DFT results

At the LDA level, CrB-type TiB shows a unit cell volume (8 atoms) of 81.28 Å³.
At the r2SCAN+D4 level, SbOBr [P4/nmm] shows a unit cell volume of 120.4 Å³ and a number of formula units Z of 2.
According to r2SCAN0, gamma′-Fe4N has a unit cell volume (5 atoms) of 55.45 Å³.
According to r²SCAN, W2B [I4/mcm] has a cell volume V (12 atoms) of 147.1 Å³ and a volume per atom of 12.26 Å³.
According to GGA-PBEsol, AlIn2GaTe4 [I422] has a unit cell volume of 445.9 Å³ and a number of formula units Z of 2.
According to GGA-PBEsol, GaAlN2 [P3m1] has a unit cell volume of 174.7 Å³ and a number of formula units Z of 4.
According to r²SCAN, Cd2MgSSe2 [P3m1] has a unit cell volume (Z = 1) of 160.6 Å³.
At the r²SCAN level, NbFeOsGa [F-43m] shows a unit-cell volume (16 atoms) of 230.6 Å³.
At the SevenNet-l3i5+D3(BJ) (machine-learned potential) level, SnSiO4 [P2] shows a volume of the unit cell of 249.9 Å³ and a number of formula units Z of 3.
According to r2SCAN+rVV10, C20H34N2NiO4P2S4 [P-1] has a unit cell volume (Z = 1) of 668.7 Å³ and a volume per atom of 9.980 Å³.
According to LDA, SiC [P3m1] has a volume of the unit cell of 126.4 Å³ and a number of formula units Z of 6.
According to r²SCAN, ordered Ba0.5Sr0.5Ga2 [P2/m] has a cell volume V (6 atoms) of 164.0 Å³ and a volume per atom of 27.33 Å³.
According to r2SCAN+rVV10, IrCo3Al4 [P4/mmm] has a unit cell volume of 94.23 Å³ and a number of formula units Z of 1.
According to SevenNet-l3i5 (machine-learned potential), ordered Mg0.5Cd0.5SnO3 [R3] has a cell volume (hexagonal axes, 30 atoms) of 378.0 Å³.
According to LDA, Cs2CaTeS [Ima2] has a conventional cell volume of 805.5 Å³ and a number of atoms in the cell of 20.
At the MACE-MPA-0 (machine-learned potential) level, Sn3Ge3P5N3 [P-6] (remark: doubtful: it relaxed to a cell whose proportions differ from the given one's by over 8%) shows a cell volume V of 284.0 Å³, a number of formula units Z of 1 and a volume per atom of 20.29 Å³.
According to r2SCAN+rVV10, TlNbI3Br2Cl [P1] has a unit cell volume of 290.6 Å³ and a number of atoms in the cell of 8.
At the r²SCAN level, TmZr3 [P63/mmc] shows a volume of the unit cell (8 atoms) of 198.1 Å³.
According to PET-OMAD-S (machine-learned potential), Cd4SSeTe2 [Pmmm] has a cell volume V of 193.4 Å³, a number of formula units Z of 1 and a volume per atom of 24.18 Å³.
According to r²SCAN, Y3PbC [Pm-3m] has a cell volume V (5 atoms) of 118.2 Å³ and a volume per atom of 23.65 Å³.
According to r²SCAN, InMoO4F [C2/m] has a volume of the conventional unit cell (28 atoms) of 477.2 Å³.
According to LDA, Ag2Se [Fm-3m] has a unit cell volume (12 atoms) of 240.4 Å³.
According to r2SCAN+D4, AgNO2 [Imm2] has a volume of the conventional unit cell of 103.3 Å³ and a number of formula units Z of 2.
According to revTPSS, HfAlC2 [P4/mmm] has a volume of the conventional unit cell (Z = 1) of 45.47 Å³.